TiNb3 (P4/mmm)
functional: vdW-DF2
unit cell volume (4 atoms): 75.51 Å³
volume per atom: 18.88 Å³

Li2PdH4 (I4/mmm)
functional: r2SCAN meta-GGA
unit cell volume (Z = 2): 129.8 Å³

beta-NNb2
functional: PET-OMat-S (machine-learned potential)
unit cell volume (Z = 3): 124.2 Å³
volume per atom: 13.80 Å³

orthorhombic N4Zr3 (Cmcm, orthorhombic)
functional: r2SCAN meta-GGA
unit cell volume (Z = 4): 343.3 Å³